Calculated properties

tetragonal Co2 Ge1 Si1 Ta8 [P422, #89] by PET-OMat-S (machine-learned potential) -> polycrystalline shear wave velocity 2.432 km/s, Debye characteristic temperature from elastic data 321.1 K
monoclinic K1 O3 Pd1 Sm1 [C2/m, #12] by r2SCAN shifted to the HSE06 gap (remark: 4f levels left out) -> calculated offset of the absorption onset above the band gap 0.61 eV, direct absorption edge (α = 10 μm⁻¹) 3.55 eV, direct absorption coefficient at 589 nm 0.00 per μm, ideal solar cell efficiency for a 0.5 μm thick absorber with direct absorption only 3.5 %
tetragonal Fe1 Ge2 Mn1 Zr1 [I-4m2, #119], under biaxial strain of +2% in the (110) plane by CHGNet 0.3.0 (machine-learned potential) -> volume per atom 15.6 Å^3/atom
monoclinic Ag1 Al3 O12 Si3 Tl2 [Cc, #9] by r2SCAN -> enthalpy of formation -2.62 eV per atom
cubic F6 Rb3 Sc1 [Fm-3m, #225] by r2SCAN (remark: has imaginary modes; without LO-TO splitting) -> highest phonon wavenumber at q = 0 (without LO–TO splitting) 530 cm-1
monoclinic In1 Li2 Se4 Y1 [P2/m, #10] by HSE06 -> calculated lowest direct band-gap energy E<sub>dir</sub> 1.675 eV
Sr3Pd7Sb2 [P2/m] by r2SCAN -> number of 4d electrons per palladium atom in filled states 9.5, Pd 4d-band center vs. E<sub>F</sub> (occupied states) -2.76 eV, number of 5s electrons per antimony atom in filled states 1.6, Sb 5s-band center vs. E<sub>F</sub> (occupied states) -10.16 eV, number of 5p electrons per antimony atom in filled states 3.6, Sb 5p-band center vs. E<sub>F</sub> (occupied states) -3.60 eV
monoclinic Li2 Pa1 Se4 Y1 [P2/m, #10] by r2SCAN -> N(E<sub>F</sub>) including spin-orbit coupling 0.22 per eV per atom